Calculated properties

SevenNet-0+D3(BJ) (machine-learned potential) run on Hg3PO4Cl (P213) finished: volume of the unit cell = 590.6 Å³, number of atoms in the cell = 36
GGA-PBE run on DyCrO4 (I41/amd) finished: unit cell volume = 322.8 Å³, number of atoms in the cell = 24
r²SCAN+rVV10 run on La5As4Br (I4/m) finished: unit cell volume = 584.0 Å³, number of formula units Z = 2
GGA-PBE run on ordered MgS₀.₅Se₀.₅ (P3m1) finished: conventional cell volume = 199.3 Å³, number of atoms in the cell = 8
GGA-PBE run on Ta2Co3Ga (P63/mmc) finished: volume of the unit cell (Z = 2) = 158.9 Å³
PET-MAD-S 1.6 (machine-learned potential) run on InGaAlN₃ (Cm) finished: unit-cell volume = 296.1 Å³, number of atoms in the cell = 24
GGA-PBEsol run on Pt₃PdNi₄ (P4mm) finished: volume of the conventional unit cell = 102.2 Å³, number of formula units Z = 1, volume per atom = 12.78 Å³
r2SCAN meta-GGA run on Ca₂NiSi₃ (P6̄2m) finished: cell volume (18 atoms) = 352.6 Å³, volume per atom = 19.59 Å³
vdW-DF3-opt1 run on ferroelectric LiNbO3 (R3c) finished: cell volume (hexagonal axes) = 314.9 Å³, number of atoms in the cell = 30
GGA-PBE run on hcp Y (P63/mmc) finished: unit-cell volume = 65.63 Å³, number of atoms in the cell = 2
GGA-PBEsol run on cubic perovskite LaMnO₃ finished: unit cell volume = 56.85 Å³, number of formula units Z = 1
r2SCAN meta-GGA run on NaLi₂NbSi₄O₁₂ (P2/c) finished: volume of the conventional unit cell (Z = 2) = 436.4 Å³, volume per atom = 10.91 Å³
r²SCAN+rVV10 run on TiO₂ (Pmmn) finished: volume of the unit cell = 65.76 Å³, number of atoms in the cell = 6
r²SCAN+D3(BJ) run on TiGeSi₂O₈ (Immm) finished: conventional cell volume (24 atoms) = 210.1 Å³
rev-vdW-DF2 run on WMoS2Se2 (Pm) finished: cell volume (6 atoms) = 115.0 Å³
GGA-PBEsol run on YMg₃Pt₄Sb₄ (P4̄3m) finished: unit cell volume = 256.4 Å³, number of atoms in the cell = 12, volume per atom = 21.36 Å³